First-principles data

[OFR2] ZnSiSe (P3m1): unit cell volume (Z = 1) = 54.13 Å³, volume per atom = 18.04 Å³